DFT results

VO2(IO3) [P2] / r2SCAN+D4 / volumetric mass density 4.48 g/cc / signed distance to the hull of all other phases (positive above) 23 meV per atom
Fe3CoNi4 [P4/mmm] / PBEsol / volumetric mass density 8.979 g/cc / mean nearest-neighbor separation 2.455 Å / a-axis length 2.455 Å / length of lattice vector c 14.16 Å / ⟨d⟩ from the Ni site to its 12 NNs 2.471 Å
monoclinic InY₃Se₅ [P2/m, #10] / r2SCAN+rVV10 / volumetric mass density 5.05 g/cc / signed distance to the hull of all other phases (positive above) 59 meV per atom / cohesive energy 5.08 eV per atom
tetragonal ordered Sn₀.₇₅Ge₀.₂₅ [I-42d, #122] / r2SCAN / volumetric mass density 5.56 g/cc / signed distance to the hull of all other phases (positive above) 24 meV per atom / DOS at the Fermi level 0.01 per eV per atom